Calculated properties

## scandium monogermanide (ScGe) [Cmcm, #63]
r²SCAN results
zero point swelling: 0.50 % of volume
volume at 300 K: 19.28 Å³/atom
density at 300 K: 5.06 g/cm³
static bulk modulus: 97 GPa
bulk modulus at 0 K: 95 GPa
bulk modulus at 300 K: 93 GPa